compound & symmetry & method & permittivity at 633 nm (ε1) & permittivity at 633 nm (ε2) \\
\hline
Y$_{6}$C$_{2}$OSe$_{3}$ & C2/m & r2SCAN & 6.6 & 3.9 \\
SrCu$_{4}$Bi & F$\bar{4}$3m & r2SCAN & -1.9 & 17 \\
Na$_{3}$Ba(O$_{2}$)$_{4}$ & I4/mmm & r2SCAN & 0.90 & 0.03 \\
Ag$_{2}$Ga$_{3}$Al$_{6}$ & R$\bar{3}$m & r2SCAN & -52 & 25 \\
TiSeS & P2/m & r2SCAN+rVV10 & 2.2 & 15 \\
Cu$_{5}$Ga$_{3}$ & Cmcm & r2SCAN & -15 & 25 \\
ordered SrIn$_{1.5}$Ga$_{0.5}$ & Cm & r2SCAN & 8.0 & 31 \\
Y$_{4}$Pd$_{2}$In$_{5}$ & P2/m & r2SCAN & -3.7 & 15 \\